According to r²SCAN, tetragonal WMnPd6 (P4/mmm) has an unscreened plasma frequency of 2.68 eV, a square root of the mean-square Fermi velocity of 3.65 ×10⁵ m/s, a resistivity–mean free path product (ρλ) of 29.2 ×10⁻¹⁶ Ω m², a lowest Drude plasma frequency of 1.84 eV, a maximum plasma frequency of 3.01 eV and an electrical resistivity times electron mean free path (ρ·λ) for transport along the best axis of 22.9 ×10⁻¹⁶ Ω m².

At the MACE-MPA-0 (machine-learned potential) level, hexagonal Hf6VSb2 (P-62m) shows an elastic tensor component C44 of 70.59 GPa, a Poisson's ratio (Voigt–Reuss–Hill average) of 0.310, a longitudinal sound speed in the polycrystalline material of 3.704 km/s, an isotropic aggregate V_S of 1.945 km/s and a Debye temperature from elastic constants of 234.1 K.

According to r2SCAN+U, rhombohedral ordered In0.5Al0.5CrO3 (R3) (evaluated at temperature T = 300 K) has a 50% thermal conductivity accumulation frequency of 78 cm^-1 and a 90% thermal conductivity accumulation frequency of 238 cm^-1.

According to r²SCAN, rhombohedral Ni3Ga2 (R-3m) has a mean Bader effective charge Q_B of Ni of -0.23 e and a mean Bader effective charge Q_B of Ga of 0.34 e.